First-principles data

At the HSE level, MgSeO4 (Cmcm, #63) shows a volume of the conventional unit cell of 295.0 Å³ and a number of formula units Z of 4.
According to rev-vdW-DF2, IrAl2 (Immm, #71) has a conventional cell volume (Z = 2) of 85.08 Å³.